DFT results

r2SCAN predicts that Fe₆Al₇ [R3̄m, No. 166] has a root-mean-square band velocity at E_F of 1.39 10⁵ m/s, an ω_p,a of 1.00 eV, a plasma frequency along the b axis of 1.00 eV and a ħω_p,c of 0.93 eV.

r2SCAN predicts that Zr2GaC [P63/mmc] has a root-mean-square band velocity at E_F of 5.74 10⁵ m/s, an ω_p,a of 4.62 eV, a plasma frequency along the b axis of 4.62 eV and a ħω_p,c of 1.85 eV.

r2SCAN predicts that TiW3 [Immm] has a root-mean-square band velocity at E_F of 5.13 10⁵ m/s.

r2SCAN gives Ti2ZnN [Cmcm] a root-mean-square band velocity at E_F of 2.87 10⁵ m/s, an ω_p,a of 3.71 eV, a plasma frequency along the b axis of 2.42 eV and a ħω_p,c of 2.61 eV.

r2SCAN gives Sc2Ni3Si [R-3m] a root-mean-square band velocity at E_F of 4.73 10⁵ m/s, an ω_p,a of 3.67 eV, a plasma frequency along the b axis of 3.67 eV and a ħω_p,c of 5.82 eV.

r2SCAN gives Li2AgIn [F-43m] a root-mean-square band velocity at E_F of 11.18 10⁵ m/s.

r2SCAN gives YIr₂B₂C [I4/mmm, No. 139] a root-mean-square band velocity at E_F of 6.50 10⁵ m/s, an ω_p,a of 5.55 eV, a plasma frequency along the b axis of 5.55 eV and a ħω_p,c of 4.28 eV.

r2SCAN gives Sc2OsZn [Fm-3m] a root-mean-square band velocity at E_F of 5.46 10⁵ m/s, an ω_p,a of 4.55 eV, a plasma frequency along the b axis of 4.55 eV and a ħω_p,c of 4.55 eV.